Calculated properties

rock-salt PbSe in Fm-3m / SevenNet-0 (machine-learned potential) / cell volume 241.0 Å³ / number of formula units Z 4
Ca2Pt5AuAl4 in Cmmm / r2SCAN+D3(BJ)-ATM / cell volume V (24 atoms) 425.4 Å³
Pt$_{2}$Pd$_{4}$Ge$_{3}$ in Amm2, No. 38 / r2SCAN / volume of the unit cell (Z = 2) 275.0 Å³ / volume per atom 15.28 Å³
KGeF$_{3}$ in P2$_{1}$/m, No. 11 / PBEsol / conventional cell volume 181.7 Å³ / number of formula units Z 2
Ag$_{2}$K$_{2}$GeS$_{4}$ in I222, No. 23 / HSE06 / unit-cell volume 934.6 Å³ / number of atoms in the cell 36
IrK$_{2}$Cl$_{4}$F$_{2}$ in C2/m, No. 12 / r2SCAN / unit cell volume 419.9 Å³ / number of formula units Z 2
MgOs2O6 in P42/mnm / HSE06 / unit cell volume 193.1 Å³ / number of formula units Z 2
Pu2BrF4 in R-3m / r2SCAN / conventional cell volume (hexagonal axes) 363.3 Å³ / number of formula units Z 3
iridium monoboride in I4$_{1}$md, No. 109 / PBE / cell volume (Z = 4) 85.92 Å³
BaLi$_{2}$Te$_{2}$ in P$\bar{3}$m1, No. 164 / r2SCAN / unit cell volume 157.9 Å³ / number of atoms in the cell 5 / volume per atom 31.58 Å³
Ga2AlNSb2 in I-4m2 / PET-OMat-S (machine-learned potential) / volume of the unit cell (Z = 2) 252.4 Å³
TiHf$_{3}$O$_{8}$ in Pmmm, No. 47 / PBEsol / cell volume V 122.5 Å³ / number of atoms in the cell 12 / volume per atom 10.21 Å³